{"formula": "amorphous boron-hydrogen (68 at.% B and 32 at.% H, 2.122 g/cm3)", "xc": "r2SCAN with HSE06's shift", "remark": "a learned potential made the glass; this method failed a lab check: refractive index", "refractive index at 633 nm": 3.145}
{"formula": "amorphous Si81N12O7 at 2.475 g/cm³", "xc": "r2SCAN with HSE06's shift", "remark": "a learned potential made the glass; this method failed a lab check: refractive index", "refractive index at 633 nm": 3.827}
{"formula": "amorphous Sn80Ga20 oxide", "xc": "r2SCAN with HSE06's shift", "remark": "a learned potential made the glass", "refractive index at 633 nm": 2.057}
{"formula": "a-Ga0.46Sn0.39Mg0.15O1.62", "xc": "r2SCAN with HSE06's shift", "remark": "a learned potential made the glass", "refractive index at 633 nm": 1.945}
{"formula": "a-Ga0.91Ge0.09O1.54", "xc": "r2SCAN with HSE06's shift", "remark": "a learned potential made the glass", "refractive index at 633 nm": 1.895}
{"formula": "a-ZnSnOx (Zn:Sn = 76:24)", "xc": "r2SCAN with HSE06's shift", "remark": "a learned potential made the glass", "refractive index at 633 nm": 2.093}
{"formula": "amorphous Sn65Ga27Zn8 oxide", "xc": "r2SCAN with HSE06's shift", "remark": "a learned potential made the glass", "refractive index at 633 nm": 2.031}
{"formula": "a-In0.51Ga0.34Zn0.15Ox", "xc": "r2SCAN with HSE06's shift", "remark": "a learned potential made the glass", "refractive index at 633 nm": 2.047}
{"formula": "a-Zn0.77Ga0.23O1.11", "xc": "r2SCAN with HSE06's shift", "remark": "a learned potential made the glass", "refractive index at 633 nm": 1.991}
{"formula": "a-SiH (1.932 g/cm3)", "xc": "r2SCAN with HSE06's shift", "remark": "a learned potential made the glass; this method failed a lab check: refractive index", "refractive index at 633 nm": 3.059}
{"formula": "amorphous Si53Zn38B9 oxide", "xc": "r2SCAN with HSE06's shift", "remark": "a learned potential made the glass", "refractive index at 633 nm": 1.597}
{"formula": "a-Sn0.69Ga0.31O1.84", "xc": "r2SCAN with HSE06's shift", "remark": "a learned potential made the glass", "refractive index at 633 nm": 2.024}